DFT results

We ran AM05 on Al5CoZr (space group P4/mmm) and found that its conventional cell volume is 110.6 Å³ and its number of atoms in the cell is 7.

We ran DFT-r2SCAN on ZrNiP2 (space group P4/nmm) and found that its conventional cell volume (8 atoms) is 115.7 Å³.